Formula, Symmetry, Case, Functional, Remark, Result
Y4Ba3O9, R32, p-type carriers, r²SCAN+SOC, -, peak thermoelectric power factor per relaxation time at 600 K 12 ×10¹⁰ W/(m K² s)
orthorhombic BeSiN2, Pna21, electrons in the conduction band, r²SCAN+SOC, -, peak thermoelectric power factor per relaxation time at 300 K 11 ×10¹⁰ W/(m K² s); peak thermoelectric power factor per relaxation time at 600 K 38 ×10¹⁰ W/(m K² s); peak thermoelectric power factor per relaxation time at 900 K 71 ×10¹⁰ W/(m K² s)
Bi2AgSe3Cl, P21/m, electrons in the conduction band, r²SCAN+SOC, "The undoped crystal's own electrons and holes change the coefficient by 10 μV/K or more up to 10¹⁸ per cm³ at 600 K and up to 10¹⁹ at 900 K, and the second set's often at heavier doping and lower temperature too. Those values, of which some even have their sign reversed, hang on the gap, and on giving electrons and holes the same relaxation time. r2SCAN usually makes a gap too narrow. HSE06 gives these bands a gap of 0.81 eV", peak thermoelectric power factor per relaxation time at 300 K 8.0 ×10¹⁰ W/(m K² s); peak thermoelectric power factor per relaxation time at 600 K 18 ×10¹⁰ W/(m K² s); peak thermoelectric power factor per relaxation time at 900 K 26 ×10¹⁰ W/(m K² s)
Ga8As7P, F-43m, p-type carriers, HSE06+SOC, -, maximum S²σ/τ at 300 K for abs(S) ≥ 100 μV/K 5.9 ×10¹⁰ W/(m K² s); maximum S²σ/τ at 600 K for abs(S) ≥ 100 μV/K 27 ×10¹⁰ W/(m K² s)
GaScF6, Fm-3m, p-type carriers, HSE06+SOC, -, peak thermoelectric power factor per relaxation time at 300 K 37 ×10¹⁰ W/(m K² s); peak thermoelectric power factor per relaxation time at 600 K 52 ×10¹⁰ W/(m K² s); peak thermoelectric power factor per relaxation time at 900 K 57 ×10¹⁰ W/(m K² s)
WAlO4, C2/m, p-type carriers, r²SCAN+U+SOC, "The holes are so heavy that they may hop rather than move in bands, which the calculation assumes", peak thermoelectric power factor per relaxation time at 300 K 13 ×10¹⁰ W/(m K² s); peak thermoelectric power factor per relaxation time at 600 K 10 ×10¹⁰ W/(m K² s); peak thermoelectric power factor per relaxation time at 900 K 7.7 ×10¹⁰ W/(m K² s)
α-cristobalite SiO2, -, electrons in the conduction band, HSE06+SOC, -, peak thermoelectric power factor per relaxation time at 300 K 3.1 ×10¹⁰ W/(m K² s); peak thermoelectric power factor per relaxation time at 600 K 8.5 ×10¹⁰ W/(m K² s); peak thermoelectric power factor per relaxation time at 900 K 16 ×10¹⁰ W/(m K² s)
BaAs2O6, P-31m, p-type carriers, r²SCAN+SOC, -, peak thermoelectric power factor per relaxation time at 300 K 24 ×10¹⁰ W/(m K² s); peak thermoelectric power factor per relaxation time at 600 K 26 ×10¹⁰ W/(m K² s); peak thermoelectric power factor per relaxation time at 900 K 26 ×10¹⁰ W/(m K² s)